r²SCAN predicts that fluorite CdF2 (space group Fm-3m) has a cell volume V of 156.5 Å³ and a number of formula units Z of 4.
GGA-PBEsol predicts that tetragonal Ruddlesden-Popper Sr3Hf2O7 (space group I4/mmm) has a cell volume V (Z = 2) of 346.9 Å³.
r²SCAN predicts that Sc2Co3RhSn2 (space group No. 69) has a cell volume V of 496.1 Å³ and a number of atoms in the cell of 32.
EAM (force field) predicts that NiAgCu5 (space group No. 107) has a cell volume V of 177.9 Å³, a number of atoms in the cell of 14 and a volume per atom of 12.71 Å³.
r2SCAN+rVV10 gives Zn(OH)2 (space group Cm) a cell volume V (10 atoms) of 88.50 Å³.
PET-MAD-S 1.6+D3(BJ) (machine-learned potential) gives Hg3ZnTe4 (space group No. 7) a cell volume V of 527.5 Å³, a number of atoms in the cell of 16 and a volume per atom of 32.97 Å³.
N12 gives In5P4Sb (space group No. 8) a cell volume V of 532.8 Å³ and a number of formula units Z of 2.
MS2 gives CsCl-type HoRh a cell volume V (2 atoms) of 38.04 Å³.
r²SCAN gives MgZrZn2 (space group No. 123) a cell volume V (Z = 1) of 70.73 Å³.
r²SCAN predicts that PrPd4Sb2 (space group No. 136) has a cell volume V (14 atoms) of 276.2 Å³.
r²SCAN gives Ti2Rh3In2 (space group No. 166) a cell volume V (hexagonal axes, Z = 3) of 358.9 Å³ and a volume per atom of 17.09 Å³.
r²SCAN predicts that LiBaP7 (space group No. 160) has a cell volume V (hexagonal axes, Z = 3) of 737.1 Å³.
HSE gives ErNi2ScO5 (space group No. 13) a cell volume V (Z = 4) of 401.4 Å³ and a volume per atom of 11.15 Å³.
PBEsol+D3(BJ) predicts that CdAlInTe4 (space group I-4) has a cell volume V (14 atoms) of 434.0 Å³ and a volume per atom of 31.00 Å³.
DFT-LDA predicts that Cd2SeTe (space group No. 122) has a cell volume V (16 atoms) of 486.5 Å³.
r²SCAN predicts that Al2CO (space group No. 122) has a cell volume V (16 atoms) of 178.3 Å³ and a volume per atom of 11.14 Å³.